AlGaNb₆ (space group Pm3̄) by DFT (r2SCAN) => energy above hull (E_hull) 37 meV per atom, cohesive energy 5.86 eV per atom, DOS at the Fermi level 1.44 per eV per atom, unenhanced Sommerfeld coefficient γ 27.12 mJ/(mol K²), calculated density 7.85 g/cm³
Fe3Co5 (space group Im-3m) by DFT (r2SCAN) => energy above hull (E_hull) 12 meV per atom, cohesive energy 4.86 eV per atom, DOS at the Fermi level 0.58 per eV per atom, unenhanced Sommerfeld coefficient γ 10.96 mJ/(mol K²), calculated density 8.49 g/cm³
Ag₂Zn₄Zr₃ (space group P3̄m1) by DFT (r2SCAN) => energy above hull (E_hull) 100 meV per atom, cohesive energy 3.37 eV per atom, DOS at the Fermi level 0.32 per eV per atom, unenhanced Sommerfeld coefficient γ 6.84 mJ/(mol K²), calculated density 7.91 g/cm³
IrPd2 (space group I4/mmm), at 8 GPa by PBEsol+DMFT => Sommerfeld constant 10.644 mJ/(mol K²)
LaMg₄Y (space group F4̄3m) by DFT (r2SCAN) => energy above hull (E_hull) 15 meV per atom, cohesive energy 2.61 eV per atom, DOS at the Fermi level 0.99 per eV per atom, unenhanced Sommerfeld coefficient γ 13.92 mJ/(mol K²), calculated density 3.31 g/cm³
La2PtGe (space group P21/m) by DFT (r2SCAN) => energy above hull (E_hull) 36 meV per atom, cohesive energy 5.45 eV per atom, DOS at the Fermi level 0.31 per eV per atom, unenhanced Sommerfeld coefficient γ 2.88 mJ/(mol K²), calculated density 8.46 g/cm³, heat of formation with spin-orbit effects included -1.078 eV per atom
La2AuGaAl6 (space group P4mm) by DFT (r2SCAN) => energy above hull (E_hull) 0.0 meV per atom, cohesive energy 4.17 eV per atom, DOS at the Fermi level 0.25 per eV per atom, unenhanced Sommerfeld coefficient γ 6.0 mJ/(mol K²), calculated density 5.65 g/cm³, heat of formation with spin-orbit effects included -0.610 eV per atom
AlCo₂Y (space group Pmma) by DFT (r2SCAN) => energy above hull (E_hull) 32 meV per atom, cohesive energy 4.59 eV per atom, DOS at the Fermi level 0.64 per eV per atom, unenhanced Sommerfeld coefficient γ 6.04 mJ/(mol K²), calculated density 5.79 g/cm³
VCr2C (space group Cmcm) by DFT (r2SCAN) => energy above hull (E_hull) 199 meV per atom, cohesive energy 4.92 eV per atom, DOS at the Fermi level 0.72 per eV per atom, unenhanced Sommerfeld coefficient γ 6.76 mJ/(mol K²), calculated density 7.03 g/cm³
La2Pd6Al (space group R-3m) by DFT (r2SCAN) => energy above hull (E_hull) 0.0 meV per atom, cohesive energy 4.90 eV per atom, DOS at the Fermi level 0.36 per eV per atom, unenhanced Sommerfeld coefficient γ 7.56 mJ/(mol K²), calculated density 9.12 g/cm³
AsCuSe (space group Pbcn) by DFT (r2SCAN) => 50 K vibrational entropy 14.1 J/(mol K), 100 K vibrational entropy 40.2 J/(mol K), 200 K vibrational entropy 81.6 J/(mol K), 298 K vibrational entropy 109.2 J/(mol K), 600 K vibrational entropy 160.2 J/(mol K), 1000 K vibrational entropy 198.0 J/(mol K)
AgCaMgSn₂ (space group I4̄m2) by DFT (r2SCAN) => energy above hull (E_hull) 25 meV per atom, cohesive energy 3.03 eV per atom, DOS at the Fermi level 0.21 per eV per atom, unenhanced Sommerfeld coefficient γ 2.45 mJ/(mol K²), calculated density 5.38 g/cm³, heat of formation with spin-orbit effects included -0.395 eV per atom
Ga₄LaPd₆ (space group P6̄m2) by DFT (r2SCAN) => energy above hull (E_hull) 0.0 meV per atom, cohesive energy 4.42 eV per atom, DOS at the Fermi level 0.45 per eV per atom, unenhanced Sommerfeld coefficient γ 11.8 mJ/(mol K²), calculated density 9.56 g/cm³
Ag₂AlMn₂S₆ (space group C2/m) by DFT (r2SCAN) => 50 K vibrational entropy 46 J/(mol K), 100 K vibrational entropy 121 J/(mol K), 200 K vibrational entropy 255 J/(mol K), 298 K vibrational entropy 351 J/(mol K), 600 K vibrational entropy 534 J/(mol K), 1000 K vibrational entropy 672 J/(mol K)
AlGa₂Pt₅ (space group Pbam) by DFT (r2SCAN) => energy above hull (E_hull) 23 meV per atom, cohesive energy 5.42 eV per atom, DOS at the Fermi level 0.27 per eV per atom, unenhanced Sommerfeld coefficient γ 5.12 mJ/(mol K²), calculated density 16.05 g/cm³, heat of formation with spin-orbit effects included -0.671 eV per atom
AlC₂SSc₄ (space group P6̄m2) by DFT (r2SCAN) => energy above hull (E_hull) 90 meV per atom, cohesive energy 5.75 eV per atom, DOS at the Fermi level 0.30 per eV per atom, unenhanced Sommerfeld coefficient γ 5.68 mJ/(mol K²), calculated density 3.28 g/cm³